First-principles data

Tl2GeSe3 (P-1, #2), (001) in-plane biaxial strain of +1.5%
functional: r2SCAN meta-GGA
largest Ge–ligand distance in the first coordination shell: 2.419 Å
strain along the (001) plane normal: -0.994 %

germanium ditelluride (Fdd2, #43), (001) in-plane biaxial strain of +1.5%
functional: r2SCAN meta-GGA
largest Ge–ligand distance in the first coordination shell: 2.618 Å
strain along the (001) plane normal: -1.351 %